First-principles data

Q: What does GGA-PBEsol give for InCs3F6 (No. 139)?
A: The volume of the unit cell is 466.7 Å³ and the number of atoms in the cell is 20.

Q: What does r²SCAN give for Ba3Ag3Cd8 (Immm)?
A: The volume of the unit cell (28 atoms) is 756.0 Å³.

Task: estimate the Buckingham (force field) result for TiO2(B) (C2/m).
Answer: volume of the unit cell 286.5 Å³ and number of formula units Z 8

Q: What does LDA give for GeSc2Te4 (No. 160)?
A: The volume of the unit cell (hexagonal axes, 21 atoms) is 571.6 Å³.

Task: estimate the r²SCAN result for Zn3Ag2Sr (No. 191).
Answer: volume of the unit cell 117.4 Å³ and number of formula units Z 1

Task: estimate the r²SCAN result for KB2H7 (No. 44).
Answer: volume of the unit cell 236.8 Å³ and number of atoms in the cell 20

Q: What does GGA-PBEsol give for Sc2GaN3 (No. 38)?
A: The volume of the unit cell (24 atoms) is 299.6 Å³ and the volume per atom is 12.48 Å³.

Task: estimate the r²SCAN result for Al2In4N3As3 (No. 156).
Answer: volume of the unit cell (Z = 1) 236.0 Å³

Task: estimate the r²SCAN+rVV10 result for Ga3Se4 (No. 38).
Answer: volume of the unit cell 752.9 Å³ and number of formula units Z 4

Q: What does GGA-PBE give for Al6TaW (No. 12)?
A: The volume of the unit cell (Z = 2) is 249.3 Å³ and the volume per atom is 15.58 Å³.

Task: estimate the GGA-PBEsol result for ordered Sc0.75Al0.25N (No. 44).
Answer: volume of the unit cell (16 atoms) 197.5 Å³ and volume per atom 12.34 Å³

Task: estimate the r²SCAN result for PtNiCo4 (No. 11).
Answer: volume of the unit cell 138.7 Å³, number of formula units Z 2 and volume per atom 11.56 Å³

Task: estimate the r²SCAN+U+rVV10 result for Ag2CrBr6 (P-1).
Answer: volume of the unit cell 239.5 Å³, number of formula units Z 1 and volume per atom 26.61 Å³

Q: What does PET-MAD-S 1.6 (machine-learned potential) give for Cu2RhBa2 (No. 166)?
A: The volume of the unit cell (hexagonal axes, Z = 3) is 475.4 Å³.

Task: estimate the PET-MAD-S 1.6 (machine-learned potential) result for Bi2Au4Ba (No. 166).
Answer: volume of the unit cell (hexagonal axes, 21 atoms) 556.2 Å³

Task: estimate the r²SCAN result for TlCuPr2 (No. 225).
Answer: volume of the unit cell 436.3 Å³ and number of atoms in the cell 16